Calculated properties

Tl2ThTe3 (space group C2/m) was studied in r2SCAN+rVV10, where its electron mass (along [10−1]) equals 1.3 m_e, its electron mass (at 2° from [101]) equals 2.0 m_e and its electron mass (along b) equals 2.9 m_e.
VO2 (space group P-1) was studied in r2SCAN+U, where its electron mass (at 7° from the normal to the ab plane) equals 2.4 m_e, its electron mass (at 19° from [110]) equals 12 m_e and its electron mass (at 14° from [1−10]) equals 18 m_e.
Within r2SCAN+rVV10, CsRbPb2Bi2 (space group Imm2) is found to have an electron mass (along a) of 0.073 m_e, an electron mass (along b) of 2.4 m_e and an electron mass (along c) of 4.1 m_e.
Within r2SCAN+rVV10, PbPaNS2 (space group P4/nmm) is found to have an electron mass (in the ab plane) of 1.1 m_e.